Simulation summary

AgCuMo3Ti3 (space group R3) was studied in N12, where its unit cell volume (hexagonal axes) equals 367.6 Å³, its number of atoms in the cell equals 24 and its volume per atom equals 15.32 Å³. Within DFT (PBE), MgCdSSe (space group R3m) is found to have a unit cell volume (hexagonal axes) of 316.8 Å³ and a number of atoms in the cell of 12. Within DFT (r2SCAN), Ruddlesden–Popper Li2Nb2O7Sr (space group Cmcm) is found to have a unit cell volume of 563.0 Å³ and a number of atoms in the cell of 48. HfIn2MgO6 (space group P-3m1) was studied in DFT (r2SCAN), where its unit cell volume (10 atoms) equals 126.7 Å³. Within PET-MAD-S 1.6 (machine-learned potential), GeNiPtSi (space group Pm) is found to have a unit cell volume of 113.8 Å³ and a number of formula units Z of 2. GePd2SiTa2 (space group Pmc2_1) was studied in hybrid DFT (HSE06), where its unit cell volume equals 183.3 Å³ and its number of formula units Z equals 2. AlGaTe5 (space group I-4) was studied in DFT-LDA, where its unit cell volume equals 407.7 Å³ and its number of formula units Z equals 2. ZrTiCSe (space group P-6m2) was studied in DFT (r2SCAN), where its unit cell volume equals 119.8 Å³ and its number of atoms in the cell equals 8. Within DFT (r2SCAN), Ba2Ge5Pt3 (space group Ibam) is found to have a unit cell volume (Z = 4) of 847.2 Å³. LuMo4Na5O16 (space group I4_1/a) was studied in DFT (r2SCAN), where its unit cell volume (104 atoms) equals 1446 Å³. Ga3Ni2Ti3 (space group P-62m) was studied in MACE-MPA-0 (machine-learned potential), where its unit cell volume equals 116.7 Å³, its number of formula units Z equals 1 and its volume per atom equals 14.59 Å³. rock-salt scandium arsenide was studied in DFT (r2SCAN), where its unit cell volume (8 atoms) equals 164.1 Å³. Al5Ni3Pt2 (space group P2/m) was studied in DFT (PBEsol), where its unit cell volume (Z = 1) equals 127.8 Å³. Li3PSe4 (space group I-42m) was studied in DFT (PBEsol), where its unit cell volume (16 atoms) equals 359.6 Å³. Ag2InTi (space group Fm-3m) was studied in PET-OMAD-S (machine-learned potential), where its unit cell volume (Z = 4) equals 279.9 Å³ and its volume per atom equals 17.50 Å³. B2 HfRu (space group Pm-3m) was studied in MS0, where its unit cell volume equals 33.17 Å³ and its number of atoms in the cell equals 2. Within DFT (r2SCAN), CaCu4P2 (space group P4_2/mnm) is found to have a unit cell volume of 198.4 Å³, a number of formula units Z of 2 and a volume per atom of 14.17 Å³. CsCl-type potassium bromide was studied in optB88-vdW, where its unit cell volume (Z = 1) equals 61.88 Å³. Within r2SCAN+U, mercury chromite (HgCr2O4) (space group Fd-3m) is found to have a unit cell volume of 658.0 Å³, a number of atoms in the cell of 56 and a volume per atom of 11.75 Å³. Br4I2SeTl2 (space group I4/m) was studied in r2SCAN+rVV10, where its unit cell volume equals 588.2 Å³, its number of atoms in the cell equals 18 and its volume per atom equals 32.68 Å³. tellurium (Te) (space group Pm-3m) was studied in r2SCAN+D3(BJ), where its unit cell volume (1 atom) equals 31.77 Å³. Br4K2RbTl (space group P2/m) was studied in r2SCAN+rVV10, where its unit cell volume (Z = 1) equals 291.6 Å³. SbTe2 (space group P-3m1) was studied in r2SCAN+rVV10, where its unit cell volume (3 atoms) equals 95.19 Å³ and its volume per atom equals 31.73 Å³. Within DFT (r2SCAN), WC-type vanadium nitride (space group P-6m2) is found to have a unit cell volume (Z = 1) of 16.98 Å³.